DFT results

BEEF-vdW run on LiCuGa2Se4 (I-42m), -0.5% uniaxial strain along [100] finished: volume per atom = 23.4 Å3/atom
r²SCAN run on VRu2Zn (P4/mmm), at p = 12 GPa finished: volume per atom = 12.7 Å3/atom